{"compound": "C12H10CuN2O6", "space_group": "Cc", "method": "r2SCAN+rVV10", "calculated bandgap energy [eV]": 1.11}
{"compound": "ScTi2Ru", "space_group": "Immm", "method": "r²SCAN", "mean atomic volume [Å3/atom]": 17.2}
{"compound": "Zn2SnO4", "space_group": "P4122", "method": "r2SCAN+rVV10", "ρ_calc [g/cc]": 6.46, "decomposition energy (negative if stable) [meV per atom]": 2, "crystal binding energy relative to isolated atoms [eV atom⁻¹]": 4.36, "lab value": "Zn2SnO4 (spinel, Fd-3m): density 6.393 g/cm³ (X-ray density)"}
{"compound": "Ta3O8", "space_group": "Pmma", "method": "r²SCAN", "magnetic moment [μB per atom]": 0.09}